First-principles data

With PET-MAD, harmonic, at constant volume, on a structure that the potential relaxed and DFT didn't, we obtain for Pd2CaBaO5 (P21) a harmonic heat capacity at 298 K by a learned potential of 182.7 J/(mol K).
With PET-MAD, harmonic, at constant volume, on a structure that the potential relaxed and DFT didn't, we obtain for Ca2BaO3 (Pmma) a harmonic heat capacity at 298 K by a learned potential of 130.8 J/(mol K).
Calculations on SrInO4N (P-1) with PET-MAD, harmonic, at constant volume, on a structure that the potential relaxed and DFT didn't yield a harmonic heat capacity at 298 K by a learned potential of 134.4 J/(mol K).
With PET-MAD, harmonic, at constant volume, on a structure that the potential relaxed and DFT didn't, we obtain for Ni4Ti2P3 (P-62m) a harmonic heat capacity at 298 K by a learned potential of 198.0 J/(mol K).
With a learned potential, harmonic, at constant volume, without any electrons' part, on a structure that the potential relaxed and DFT didn't, we obtain for SrGe7N10 (Pc) (element: Sr) a harmonic heat capacity at 298 K by a learned potential of 302 J/(mol K).
With PET-OMat, harmonic, at constant volume, on a structure that the potential relaxed and DFT didn't, we obtain for Ag3Co3Sb4 (Pm) a harmonic heat capacity at 298 K by a learned potential of 240 J/(mol K).
Calculations on TiSc4N5 (I4/mmm) with a learned potential, harmonic, at constant volume, without any electrons' part, on a structure that the potential relaxed and DFT didn't yield a harmonic heat capacity at 298 K by a learned potential of 183 J/(mol K).
Calculations on Be17Ru2 (R-3m) with a learned potential, harmonic, at constant volume, on a structure that the potential relaxed and DFT didn't yield a harmonic heat capacity at 298 K by a learned potential of 300 J/(mol K).